Formula & Space group & Theory & Hyperbolic bandwidth [eV] & Average interband contribution to Im(ε) in the 800–2500 nm range \\
\hline
Ni3PdTe8 & C2/m & r2SCAN+rVV10 & 0.00 & 30 \\
Sr2InAl & P4/mmm & r²SCAN & 0.00 & 15 \\
Y6Ru5Rh & Immm & r²SCAN & 0.00 & 13 \\
Mg5InGa2 & Imm2 & r²SCAN & 0.00 & 58 \\